[r2SCAN] Zn2V2O7 in P-1: cell volume V = 256.7 Å³, number of formula units Z = 2, volume per atom = 11.67 Å³
[HSEsol] scheelite-type hafnium(IV) silicate: cell volume V = 227.8 Å³, number of formula units Z = 4
[LDA] Cu₂Co intermetallic in P-3m1, no. 164: cell volume V (6 atoms) = 64.07 Å³
[r2SCAN] Mg₄Co₇Ge (magnesium cobalt germanide) in Amm2, no. 38: cell volume V (Z = 2) = 324.7 Å³
[PBEsol] BaSrRh₂O₆ (barium strontium rhodium oxide) in P3m1, no. 156: cell volume V = 138.9 Å³, number of formula units Z = 1
[SCAN] Sr2AlNbO6 in I4/m (remark: doubtful): cell volume V = 235.2 Å³, number of atoms in the cell = 20
[PBEsol] CuAl2-type iron hemiboride: cell volume V = 103.2 Å³, number of atoms in the cell = 12
[r2SCAN] SrIr2O6 in C2/m: cell volume V (Z = 2) = 252.9 Å³
[GFN1-xTB (tight binding)] SiGe in Cm, no. 8: cell volume V = 554.2 Å³, number of formula units Z = 12
[r2SCAN+rVV10] C₈H₁₀Ag₂N₆O₄S in C2/c, no. 15: cell volume V (Z = 4) = 1187 Å³
[r2SCAN+rVV10] KAlMo₂O₈ (potassium aluminium molybdate) in P-3m1, no. 164: cell volume V (Z = 1) = 182.8 Å³, volume per atom = 15.23 Å³
[r2SCAN+rVV10] Cd3ZnS3Te in Pm: cell volume V (8 atoms) = 205.6 Å³